Compound & Symmetry & Method & Remark & Result \\
\hline
RhCo & I4$_1$/amd & r²SCAN & doubtful & volume of the conventional unit cell (Z = 4) 102.0 Å³ \\
Rb$_3$As$_2$ & C2/c & r²SCAN+rVV10 & - & unit cell volume 716.4 Å³; number of atoms in the cell 20; volume per atom 35.82 Å³ \\
Cd$_4$Te$_3$S & Amm2 & r²SCAN & doubtful: two programs disagree under PBEsol & volume of the unit cell 547.6 Å³; number of formula units Z 2; volume per atom 34.23 Å³ \\
InBAl$_2$N$_4$ & Pm & PET-OMat-S (machine-learned potential) & - & cell volume (Z = 1) 85.08 Å³ \\